Calculated properties

formula & symmetry & method & result \\
\hline
YInAs2O8 & I-4m2, No. 119 & r²SCAN & unit cell volume (24 atoms) 303.1 Å³ \\
wulfenite (PbMoO4) & I41/a & B3LYP & unit cell volume 376.8 Å³; number of atoms in the cell 24 \\
Ta3La2Ge4 & P2_1/c, No. 14 & r²SCAN & unit cell volume 362.3 Å³; number of atoms in the cell 18 \\
ordered CdGe0.5Si0.5As2 & I-4, No. 82 & HSE06+D3 & unit cell volume (16 atoms) 377.6 Å³; volume per atom 23.60 Å³ \\
ReBa2TlO6 & C2/m, No. 12 & r²SCAN & unit cell volume (40 atoms) 682.0 Å³ \\
CrRbH2S & Cmcm, No. 63 & r²SCAN & unit cell volume 409.2 Å³; number of atoms in the cell 20 \\
PO2 & C2, No. 5 & HSE06+D3(BJ) & unit cell volume (Z = 8) 379.2 Å³ \\
WBa2O5 & Pnma, No. 62 & r²SCAN & unit cell volume (Z = 4) 490.9 Å³ \\
ZnPt14Mo & P4/mmm, No. 123 & r²SCAN & unit cell volume (Z = 1) 242.2 Å³; volume per atom 15.14 Å³ \\
ordered Rb0.5K1.5PtTe2 & Pmm2, No. 25 & r2SCAN+rVV10 & unit cell volume 324.5 Å³; number of atoms in the cell 10 \\
In5N2P2As & Imm2 & GGA-PBEsol & unit cell volume 426.2 Å³; number of formula units Z 2; volume per atom 21.31 Å³ \\
Al3YN4 & Pmm2, No. 25 & r²SCAN & unit cell volume 96.06 Å³; number of formula units Z 1 \\